[r2SCAN+rVV10] tetragonal AlSnSe2 [#140]: energy above the convex hull = 75 meV per atom, cohesive energy (E_coh) = 3.83 eV per atom, electronic density of states at the Fermi level N(EF) = 0.29 per eV per atom, unenhanced Sommerfeld coefficient γ = 2.72 mJ/(mol K²), theoretical density = 4.84 g/cm3, formation energy with SOC = -0.669 eV per atom
[r2SCAN] orthorhombic Sr5CaAg6 [#71]: energy above the convex hull = 62 meV per atom, cohesive energy (E_coh) = 2.59 eV per atom, electronic density of states at the Fermi level N(EF) = 0.83 per eV per atom, unenhanced Sommerfeld coefficient γ = 23.4 mJ/(mol K²), theoretical density = 5.40 g/cm3
[r2SCAN] orthorhombic Ca6Au5Sn [#71]: energy above the convex hull = 43 meV per atom, cohesive energy (E_coh) = 3.53 eV per atom, electronic density of states at the Fermi level N(EF) = 0.50 per eV per atom, unenhanced Sommerfeld coefficient γ = 14.2 mJ/(mol K²), theoretical density = 7.66 g/cm3, formation energy with SOC = -0.796 eV per atom
[r2SCAN] Au2ZnGa [P4/mmm]: energy above the convex hull = 109 meV per atom, cohesive energy (E_coh) = 2.91 eV per atom, electronic density of states at the Fermi level N(EF) = 0.26 per eV per atom, unenhanced Sommerfeld coefficient γ = 2.44 mJ/(mol K²), theoretical density = 13.33 g/cm3, formation energy with SOC = -0.121 eV per atom
[r2SCAN] orthorhombic CaPtCd [#62]: energy above the convex hull = 0.0 meV per atom, cohesive energy (E_coh) = 3.74 eV per atom, electronic density of states at the Fermi level N(EF) = 0.34 per eV per atom, unenhanced Sommerfeld coefficient γ = 2.40 mJ/(mol K²), theoretical density = 8.72 g/cm3, formation energy with SOC = -0.756 eV per atom
[r2SCAN] orthorhombic LaPtCu2Ga2 [#65]: energy above the convex hull = 108 meV per atom, cohesive energy (E_coh) = 4.41 eV per atom, electronic density of states at the Fermi level N(EF) = 0.55 per eV per atom, unenhanced Sommerfeld coefficient γ = 7.74 mJ/(mol K²), theoretical density = 9.64 g/cm3, formation energy with SOC = -0.561 eV per atom
[r2SCAN] B35 CoSn: energy above the convex hull = 52 meV per atom, cohesive energy (E_coh) = 3.94 eV per atom, electronic density of states at the Fermi level N(EF) = 0.51 per eV per atom, unenhanced Sommerfeld coefficient γ = 2.40 mJ/(mol K²), theoretical density = 8.62 g/cm3
[r2SCAN] monoclinic Hf6C2ON3 [#12]: energy above the convex hull = 63 meV per atom, cohesive energy (E_coh) = 7.68 eV per atom, electronic density of states at the Fermi level N(EF) = 0.21 per eV per atom, unenhanced Sommerfeld coefficient γ = 6.0 mJ/(mol K²), theoretical density = 13.34 g/cm3, formation energy with SOC = -1.788 eV per atom
[r2SCAN] rhombohedral ScCu4Si2 [#166]: energy above the convex hull = 65 meV per atom, cohesive energy (E_coh) = 4.45 eV per atom, electronic density of states at the Fermi level N(EF) = 0.38 per eV per atom, unenhanced Sommerfeld coefficient γ = 6.30 mJ/(mol K²), theoretical density = 6.08 g/cm3
[r2SCAN] hexagonal LaNiPt4 [#191]: energy above the convex hull = 0.0 meV per atom, cohesive energy (E_coh) = 5.99 eV per atom, electronic density of states at the Fermi level N(EF) = 0.66 per eV per atom, unenhanced Sommerfeld coefficient γ = 9.30 mJ/(mol K²), theoretical density = 15.25 g/cm3, binding energy per atom relative to free atoms (SOC included) = 5.61 eV per atom
[r2SCAN] hexagonal Hf4GeSiC2 [#187]: energy above the convex hull = 86 meV per atom, cohesive energy (E_coh) = 7.02 eV per atom, electronic density of states at the Fermi level N(EF) = 0.35 per eV per atom, unenhanced Sommerfeld coefficient γ = 6.48 mJ/(mol K²), theoretical density = 11.14 g/cm3, formation energy with SOC = -0.868 eV per atom
[r2SCAN+U] triclinic Ba2YbWO6 [#2]: energy above the convex hull = 0.0 meV per atom, electronic density of states at the Fermi level N(EF) = 0.28 per eV per atom, unenhanced Sommerfeld coefficient γ = 6.6 mJ/(mol K²), theoretical density = 8.19 g/cm3, Fermi-level density of states g(EF) in the presence of SOC = 0.32 per eV per atom